DFT results

Within PBEsol, tetragonal Ru₃NbTa₂ in P4/mmm is found to have a unit cell volume (6 atoms) of 93.52 Å³.